Computed values

| Formula | Space group | Functional | Result |
|---|---|---|---|
| AlB2-type TiB2 | - | r²SCAN | volume of the unit cell 25.54 Å³; number of atoms in the cell 3 |
| La2Zn2Cu | C2/m, #12 | PBEsol | volume of the unit cell (20 atoms) 443.5 Å³ |
| La4Ag6O4Se5 | I4/mmm, #139 | r²SCAN | volume of the unit cell 771.0 Å³; number of formula units Z 2 |
| Gd4Pd9Sn3 | Pm-3m, #221 | r²SCAN | volume of the unit cell (Z = 1) 307.8 Å³; volume per atom 19.24 Å³ |